Calculated properties

Q: What does DFT-PBEsol give for rhombohedral IrLiO3 [R3c, No. 161] (wavelength: 633, thickness: 200)?
A: The smallest eigenvalue of the plasma frequency tensor is 3.02 eV, the median-to-maximum ratio of the plasma frequencies along the three principal axes is 1, the width of the transparency window above the lowest plasmon is 0.00 eV, the power reflection coefficient at 633 nm is 11 %, the localised surface plasmon Q factor (−ε1/ε2) for 633 nm light is 0.00 and the L* is 48.

Q: What does anisotropic Eliashberg theory in PBEsol give for tetragonal Th3Si4 [P-4m2, No. 115]?
A: The Tc (aniso. Eliashberg) is 2.3 K.

Q: What does phonons alone in r2SCAN, at 300 K give for hexagonal TiSb (titanium monoantimonide) [P6/mmm, No. 191]?
A: The electron MFP at 300 K from r²SCAN is 5.7 nm.

Task: estimate the optB88-vdW result for cubic Laves phase yttrium dialuminide.
Answer: N(E) within ~0.2 eV of EF 0.626 states/eV per atom

Q: What does r2SCAN+rVV10 give for trigonal Hg2Ba3O5 [P-3m1, No. 164]?
A: The net magnetic moment μ is 0.0 μB per atom.

Q: What does DFT-PBEsol give for hexagonal RuThP [P63/mmc, No. 194]?
A: The crystal density is 10.57 g/cm³ and the density of states at the Fermi level is 1.03 per eV per atom.

Task: estimate the DFT-PBEsol result for alpha-elemental tantalum.
Answer: electrical resistivity at 300 K 12 μΩ cm
As measured, it has a resistivity of 13.5 μΩ cm (bulk).

Q: What does DFT-PBEsol give for triclinic Hf2YSbO8 [P1, No. 1]?
A: The cell volume per atom is 12 Å^3/atom.

Task: estimate the a learned potential, at 300 K with vibrations, on a structure that the potential relaxed and DFT didn't result for orthorhombic Ni3Cr2B4 [Immm, No. 71].
Answer: volume at 300 K from a machine-learned potential including vibrational effects 8.68 Å^3/atom

Task: estimate the DFT-PBE result for orthorhombic ZrSr4N4 [Cmcm, No. 63] (no spin).
Answer: cell volume per atom 20 Å^3/atom

Q: What does DFT-r2SCAN give for orthorhombic KB3CN2 [Amm2, No. 38]?
A: The formation energy from the elements is -0.9 eV/atom.

Task: estimate the DFT-r2SCAN result for tetragonal NbVInO6 [P42nm, No. 102].
Answer: maximum local spin moment 1.010 μB

Task: estimate the DFT-r2SCAN result for half-Heusler LiMgBi [F-43m] (temperature: 300).
Answer: r2SCAN-BTE phonon thermal conductivity at 300 K, maximised over all directions 7.40 W/mK, smallest principal value of the lattice thermal conductivity tensor at 300 K from the Boltzmann transport equation with r²SCAN 7.40 W/mK, lattice thermal conductivity anisotropy ratio κ_max/κ_min at 300 K (BTE, r2SCAN) 1.00, r2SCAN-BTE orientationally averaged lattice thermal conductivity at 300 K in the isotopically pure limit 7.45 W/mK, mean relative phonon linewidth at 300 K (BTE, r2SCAN) 2.3 % and coherence fraction κC/(κP + κC) at 300 K from r2SCAN BTE calculations 1 %

Q: What does PET-OMat-S (machine-learned potential) give for tetragonal In2ScAlN4 [I-4m2, No. 119] (remark: without LO-TO splitting)?
A: The top zone-centre optical mode is 543 1/cm.

Task: estimate the DFT-PBE result for tetragonal AlMo2Ti [P4/mmm, No. 123].
Answer: cell volume per atom 16 Å^3/atom

Task: estimate the DFT-r2SCAN result for stannite copper cobalt tin sulphide.
Answer: Js 0.00 T and magnetic energy difference ΔE = E_other − EFM (lowest-energy other order) -27 meV per magnetic atom

Q: What does DFT-r2SCAN give for hexagonal V2TaN3 [P-6m2, No. 187]?
A: The crystal density is 9.64 g/cm³, the signed distance to the hull of all other phases (positive above) is 67 meV per atom, the cohesive energy is 6.57 eV/atom and the density of states at the Fermi level is 0.07 per eV per atom.

Q: What does DFT-r2SCAN give for hexagonal Zn3PtRhNa [P6/mmm, No. 191]?
A: The formation energy from the elements is -0.4 eV/atom.

Q: What does an independent-particle absorption spectrum (r2SCAN+rVV10, shifted to HSE06's gap) give for triclinic Li2Br3O4Cl [P1, No. 1] (gap: HSE06, wavelength: 589, thickness: 500)?
A: The calculated absorption onset relative to the band gap is 0.11 eV, the difference in optical absorption threshold between polarizations is 0.14 eV, the abs. coeff. (589 nm) is 0.00 per μm, the theoretical maximum solar cell efficiency for a film 500 nm thick is 3.7 %, the index of refraction at 589 nm is 1.91 and the birefringence at a wavelength of 589 nm is 0.754.

Q: What does DFT-r2SCAN give for UMn3B2 [P6/mmm]?
A: The cell volume per atom is 12 Å^3/atom.

Task: estimate the DFT-PBEsol result for zinc-blende beryllium monosulfide [F-43m, No. 216].
Answer: average electronic part of the relative permittivity 5.384, direction-averaged n(0) 2.320 and double refraction (ne − no) 0.000

Task: estimate the DFT-PBEsol result for monoclinic SnSi2O6 [C2, No. 5].
Answer: unit cell dimension a 9.200 Å, unit-cell parameter b 4.865 Å, cell parameter along the c axis 5.679 Å, crystal density 3.539 g/cm³, average distance from each atom to its closest neighbor 1.660 Å and interaxial angle β in the conventional cell 90.72 deg

Task: estimate the r2SCAN+rVV10 result for KAsS2 [Cc].
Answer: calculated direct band gap 2.13 eV

Q: What does anisotropic Eliashberg theory in PBEsol give for tetragonal Be2ThSi2 [I4/mmm, No. 139]?
A: The Tc (aniso. Eliashberg) is 2.8 K.

Q: What does WC give for CdTe (cadmium(II) telluride)?
A: The calculated bandgap is 0.7 eV.
As measured, it has a band gap of 1.56 eV (zincblende, 300 K).

Q: What does DFT-r2SCAN give for V7Pt [I4/mmm]?
A: The cell volume per atom is 13 Å^3/atom.

Q: What does DFT-PBE give for tetragonal AlSc2N3 [I4/mmm, No. 139]?
A: The cell volume per atom is 11 Å^3/atom.

Q: What does optB86b-vdW give for Bi4Po3 [R-3m]?
A: The crystal density is 9.63 g/cm³, the signed distance to the hull of all other phases (positive above) is -23 meV per atom and the density of states at the Fermi level is 0.05 per eV per atom.

Q: What does optB86b-vdW give for orthorhombic CuAgI2 [Pccm, No. 49]?
A: The net magnetic moment μ is 0.0 μB per atom.

Task: estimate the DFT-r2SCAN result for monoclinic Cr2NiSe2S2 [C2/m, No. 12].
Answer: conduction-band density of states effective mass 1.29 m_e, minimum directional electron effective mass 0.96 m_e, maximum directional electron effective mass 2.47 m_e, vertical energy gap from the conduction band edge to the next band up 0.38 eV, hole density-of-states effective mass 0.97 m_e and hole effective mass in the lightest direction 0.61 m_e

Task: estimate the r2SCAN+rVV10 result for orthorhombic Zr2CeO6 [Immm, No. 71].
Answer: cell volume per atom 12 Å^3/atom

Task: estimate the DFT-r2SCAN result for rhombohedral AgTaO3 (silver tantalate) [R-3c, No. 167].
Answer: incompressibility 182 GPa